DFT results

1. MoMn2B4 (Immm), double counting: fixed, kelvin: 600: PBEsol+DMFT at 600 K with a fixed double counting share of the density of states projected onto magnetic ions at the poorer gap edge in dynamical mean-field theory (0 if there is no gap or a wide band sets it) 0.00 %